Computed values

SrCaZnP2 (space group Cmc21)
functional: DFT-r2SCAN
remark: signs depend on the cell's orientation
SHG coefficient d33: 5.97 pm/V
SHG coefficient d32: 3.72 pm/V
SHG coefficient d31: -2.90 pm/V